Computed values

1. Tl2HfSe3 (space group P2_1/m): r2SCAN+rVV10, averaged at 300 K ⟨m_h*⟩ 0.32 mₑ